crystal & symmetry & system & method & remark & result \\
\hline
UIr2Si2 & I4/mmm, No. 139 & - & DFT-r2SCAN & - & magnitude of m_s(U) with SOC 2.08 μ_B \\
Cr2SiO4 & Fddd, No. 70 & - & DFT-r2SCAN & - & site magnetic moment (max.) 2.88 μ_B; magnetic polarization J 0.00 T; energy of the lowest non-ferromagnetic order relative to the ferromagnetic state -220 meV per magnetic atom \\
CuRh2Te4 & Fd-3m, No. 227 & - & DFT-r2SCAN & - & shear modulus of elasticity 25 GPa; elastic modulus (E) 69 GPa \\
Pb4SnS4Se & C2/m, No. 12 & neutral tin-on-lead antisite (next to 6 S), 30-atom simulation cell, with respect to the elemental phases & DFT-HSE06 & doubtful: it includes the strain energy of another functional's geometry & E_form 0.43 eV \\